First-principles data

compound; symmetry; functional; result; experiment
ordered In0.75Al0.25As; Cm; HSE06@PBE; calculated band gap 0.84 eV; -
M'-type YTaO4; -; GGA-PBEsol; bulk modulus B 156 GPa; -
CaNi12B6; R-3m; r²SCAN; "mass density 7.12 g/cc; energy above the convex hull of competing phases -58 meV/atom; cohesive energy (E_coh) 5.36 eV atom⁻¹; DOS(EF) 0.45 per eV per atom"; -
Bi2GeTe4; R-3m; HSE06+D3; "calculated minimum vertical gap between the valence and conduction bands 0.69 eV; mass density 7.86 g/cc; energy above the convex hull of competing phases 6 meV/atom"; band gap = 0.2 eV (0 K), density = 7.512 g/cm³ (trigonal, calculated from X-ray cell)